DFT results

DFT (LDA) predicts that Hg$_2$Zn$_2$STe$_3$ (space group Pm) has a cell volume V of 220.9 Å³, a number of formula units Z of 1 and a volume per atom of 27.61 Å³.
DFT-PBEsol gives PbZnSeTe (space group R3m) a cell volume (hexagonal axes) of 304.2 Å³, a number of atoms in the cell of 12 and a volume per atom of 25.35 Å³.
MACE-MPA-0 (machine-learned potential) gives MnPtFe$_6$ (space group P$\bar{6}$m2) a unit cell volume of 98.24 Å³, a number of formula units Z of 1 and a volume per atom of 12.28 Å³.
DFT-PBEsol predicts that ScBiS2 (space group P1) has a conventional cell volume (Z = 2) of 195.0 Å³.
r2SCAN+rVV10 predicts that KAu$_2$Bi (space group P4/nmm) has a cell volume V of 224.6 Å³, a number of formula units Z of 2 and a volume per atom of 28.08 Å³.
PBE+D3(BJ) predicts that Al2TeSe (space group R3m) has a unit-cell volume (hexagonal axes, 12 atoms) of 329.4 Å³.
DFT-r2SCAN predicts that Mg$_4$Te$_3$Se (space group Pm$\bar{3}$m) has a conventional cell volume of 199.1 Å³ and a number of formula units Z of 1.
r2SCAN+rVV10 predicts that AgSn$_2$Sb$_3$ (space group Cc) has a cell volume V (24 atoms) of 805.7 Å³ and a volume per atom of 33.57 Å³.